DFT results

With r²SCAN+U, we obtain for α-nickel molybdate (C2/m, #12) a specific heat cv at 298 K of 0.507 J/g·K.